Computed values

* orthorhombic LaCoNi4 (Cmmm): r²SCAN field gradient Vzz (La) 8.50 ×10²¹ V/m², field gradient's asymmetry (La) 0.47, quadrupole coupling size (La) 42.3 MHz, highest NQR line (La) 8.87 MHz, field gradient Vzz (Co) -5.14 ×10²¹ V/m², field gradient's asymmetry (Co) 0.35
* monoclinic C13H9Cu2IN4 (P21/m): r2SCAN+rVV10 field gradient Vzz (Cu) 11.6 ×10²¹ V/m², field gradient's asymmetry (Cu) 0.98, quadrupole coupling size (Cu) 61.6 MHz, highest NQR line (Cu) 35.4 MHz, field gradient Vzz (I) -16.5 ×10²¹ V/m², field gradient's asymmetry (I) 0.88
* rhombohedral BaPd2Au (R-3m): r²SCAN field gradient Vzz (Pd) -11.4 ×10²¹ V/m², field gradient's asymmetry (Pd) 0.53, quadrupole coupling size (Pd) 183 MHz, highest NQR line (Pd) 52.2 MHz
* Sc5Mn (C2/m): r²SCAN field gradient Vzz (Mn) -1.30 ×10²¹ V/m², field gradient's asymmetry (Mn) 0.88, quadrupole coupling size (Mn) 10.4 MHz, highest NQR line (Mn) 2.81 MHz
* monoclinic La2RuZn2 (C2/m): r²SCAN field gradient Vzz (Ru) -10.9 ×10²¹ V/m², field gradient's asymmetry (Ru) 0.19, quadrupole coupling size (Ru) 121 MHz, highest NQR line (Ru) 36.1 MHz
* tetragonal Mg3Rh2Ag (P4/mmm): r²SCAN field gradient Vzz (Rh) 1.64 ×10²¹ V/m², field gradient's asymmetry (Rh) 0.00, field gradient Vzz (Ag) -7.51 ×10²¹ V/m², field gradient's asymmetry (Ag) 0.00
* trigonal Au4ZnIn2Sn3 (P3m1): r²SCAN field gradient Vzz (Zn) -1.38 ×10²¹ V/m², field gradient's asymmetry (Zn) 0.00, quadrupole coupling size (Zn) 4.08 MHz, highest NQR line (Zn) 1.22 MHz
* monoclinic Rh(Se2O5)(SeO4) (Cc): r²SCAN field gradient Vzz (Rh) -15.1 ×10²¹ V/m², field gradient's asymmetry (Rh) 0.39
* orthorhombic Ce2IrPdGe4 (Amm2): r²SCAN field gradient Vzz (Pd) -2.86 ×10²¹ V/m², quadrupole coupling size (Pd) 45.6 MHz, highest NQR line (Pd) 13.7 MHz
* MnHfSb2O8 (Cmmm): r2SCAN+U field gradient Vzz (Mn) -0.66 ×10²¹ V/m², field gradient's asymmetry (Mn) 0.13, quadrupole coupling size (Mn) 5.27 MHz, highest NQR line (Mn) 1.58 MHz, field gradient Vzz (Hf) 22.5 ×10²¹ V/m², field gradient's asymmetry (Hf) 0.11
* CsCdCrCl6 (P312): r2SCAN+U+rVV10 field gradient Vzz (Cs) -7.85 ×10²¹ V/m², field gradient's asymmetry (Cs) 0.00, quadrupole coupling size (Cs) 0.651 MHz, highest NQR line (Cs) 0.140 MHz, field gradient Vzz (Cd) 2.46 ×10²¹ V/m², field gradient's asymmetry (Cd) 0.00
* trigonal Na3MoCl6 (P-31c): r2SCAN+U+rVV10 field gradient Vzz (Mo) -0.31 ×10²¹ V/m², field gradient's asymmetry (Mo) 0.00, quadrupole coupling size (Mo) 0.165 MHz, highest NQR line (Mo) 0.049 MHz, field gradient Vzz (Cl) 10.1 ×10²¹ V/m², field gradient's asymmetry (Cl) 0.21